Se4SnW [No. 156] by DFT (LDA) → conventional cell volume (6 atoms) 133.3 Å³
Na2O3S2 [No. 8] by r2SCAN+rVV10 → conventional cell volume (Z = 2) 256.5 Å³